First-principles data

Formula  Space group  System  Functional  Remark  Result
LaCoSb  I4_1md, No. 109  -  DFT-PBEsol  -  bulk modulus 95 GPa
In3Ag2Co2Sb3  P3m1, No. 156  at 8 GPa  DFT-HSE06  -  volume per atom 19.5 Å³/atom
LiY(CN2)2  Pbcn, No. 60  -  DFT-r2SCAN  -  conduction-band effective mass 1.60 m_e
ordered LiTa0.25Nb0.75O3  R3, No. 146  holes  r2SCAN + SOC  -  maximum PF/τ at room temperature 18 ×10¹⁰ W/(m K² s); maximum PF/τ at 600 K 26 ×10¹⁰ W/(m K² s); maximum PF/τ at 900 K 28 ×10¹⁰ W/(m K² s)
amorphous As24Si20Se56  -  -  a learned potential  -  mass density (ρ) 3.507 g cm⁻³; total atomic number density 31.14 atoms/nm³; ⟨CN⟩ 2.643
Fm-3m TaC(100) on Fm-3m VN(100)  -  -  r2SCAN+rVV10  -  work of separation per unit area 1.43 J m⁻²; minimum atom–atom distance between film and substrate 1.98 angstrom; ΔΦ (TaC relative to VN) 0.0475 eV
NbO(PO4)  Pna2_1, No. 33  n-type conduction  HSE06 + SOC  -  maximum PF/τ at room temperature 28 ×10¹⁰ W/(m K² s); maximum PF/τ at 600 K 40 ×10¹⁰ W/(m K² s); maximum PF/τ at 900 K 46 ×10¹⁰ W/(m K² s)
SrSc2Si3O10  P21/m  -  DFT-r2SCAN  -  conduction-band effective mass 26.00 m_e
PbUO2(SeO3)2  Pmc2_1, No. 26  Tl_Pb, 2b position, fractional coordinates 0.5, 0.44, 0.2  DFT-HSE06  further charges may be stable  (+1/−1) CTL above the VBM 1.32 eV; (+1/−1) CTL below the CBM 2.22 eV
Y8Ag2Zn  C2/m, No. 12  -  DFT-r2SCAN  -  yttrium 4d density of states at the Fermi energy per eV per yttrium atom 0.76; silver 4d density of states at the Fermi energy per eV per silver atom 0.045; zinc 3d density of states at the Fermi energy per eV per zinc atom 0.018
KTaO3/SrxPb1−xSnO3 (x = 0.5) interface, (001) orientation, at the in-plane lattice constant of SrSnO3  -  -  a dielectric-dependent hybrid + SOC  this method failed a lab check: barrier for electrons  barrier height for electrons going from KTaO3 to Sr0.5Pb0.5SnO3 0.202 eV
MgIn6Ga8  R-3, No. 148  -  DFT-r2SCAN  -  Ga 4p orbital occupancy per atom 2.0; occupied Ga 4p band centre relative to E_F -3.65 eV
Mn3GeC  I4/mcm, No. 140  -  DFT-r2SCAN  -  root-mean-square displacement of manganese along the c axis at 298 K 0.066 angstrom; rms displacement of Mn perpendicular to c at 298 K 0.067 angstrom; root-mean-square displacement of germanium along the c axis at 298 K 0.065 angstrom; rms displacement of Ge perpendicular to c at 298 K 0.076 angstrom; root-mean-square displacement of carbon along the c axis at 298 K 0.073 angstrom; rms displacement of C perpendicular to c at 298 K 0.067 angstrom
double perovskite La2MgPtO6  -  N_O, site multiplicity 4, Wyckoff letter e, coordinates 0.26 0.71 0.04  r2SCAN with HSE06 band edges  -  (0/−1) CTL above the VBM 1.75 eV; (0/−1) CTL below the CBM 2.15 eV
C2/m BaBiO3(20-1) on P-3m1 MgCl2(0001)  -  -  r2SCAN+rVV10 with HSE06 band edges  -  barrier height for holes going from BaBiO3 to MgCl2 5.17 eV; barrier height for electrons going from MgCl2 to BaBiO3 -1.24 eV
Ba6PtAgIn  P312, No. 149  -  DFT-r2SCAN  -  bulk modulus 16 GPa
Y4Cu3Zn  Pmmm  -  DFT-r2SCAN  -  bare conduction-electron plasma energy E_p 4.22 eV; lowest of the three principal unscreened plasma energies 3.90 eV; lowest plasmon energy 12.20 eV; Q_LSP (−ε′/ε″) at 633 nm 0.21; solar energy absorption of an opaque layer 41 %; visible light transmittance of a 10 nm film 44 %
BaSr2Ag  Cmcm, No. 63  -  DFT-r2SCAN  -  atomisation energy per atom 2.25 eV/atom; calculated density 3.81 g cm⁻³
AgBiCu2F8  I422, No. 97  -  DFT-HSE06  -  max. abs. magnetic moment per Cu atom (within atomic spheres) 0.81 μ_B
Rb2SrZn2Se4  C2/m  -  r2SCAN+rVV10  -  convex hull distance ΔE_hull 18 meV/atom; atomisation energy per atom 3.37 eV/atom; calculated density 4.50 g cm⁻³
Nb2RuPdSn2  I-42d, No. 122  -  DFT-r2SCAN  -  energy separation between the two highest valence bands 0.00 eV
Ti11SiO24  C2, No. 5  -  r2SCAN+U  -  volume per atom 11.2 Å³/atom
amorphous Si0.7Al0.3O1.85 on GaAs  -  -  r2SCAN with hybrid band edges  a learned potential made the glass; this method failed its lab check  conduction band offset (Si0.7Al0.3O1.85 relative to GaAs) 3.763 eV; valence band offset (barrier for holes) 3.944 eV
RbCoAsO4  R-3  -  r2SCAN+U  -  mean-field transition temperature T_MF 36 K; Θ_CW 29 K; magnon energy bandwidth 12 meV; maximum spin-wave velocity 1.2 km s⁻¹